r2SCAN with HSE06 band edges predicts that Li_Ca in CaZrV2O8 (I-4m2) has a no. of unpaired electrons for defect charge +2 of 1, a no. of unpaired electrons for defect charge +1 of 0.00, a no. of unpaired electrons for defect charge 0 of 1 and a no. of unpaired electrons for defect charge -1 of 0.00.
r2SCAN+rVV10 with HSE06 band edges gives V_Mg in SrMg2As2 (P-3m1) a no. of unpaired electrons for defect charge -1 of 1 and a no. of unpaired electrons for defect charge -2 of 0.00.
r2SCAN+rVV10 with HSE06 band edges predicts that N on Se's site in La3CuSiSe7 (P63) (site 6c at 0.11 0.58 0.73) (remark: further charges may be stable) has a no. of unpaired electrons for defect charge 0 of 1 and a no. of unpaired electrons for defect charge -1 of 0.00.
r2SCAN with HSE06 band edges predicts that Co_Ga in CuAu-ordered GaAlAs2 has a no. of unpaired electrons for defect charge 0 of 2 and a no. of unpaired electrons for defect charge -1 of 3.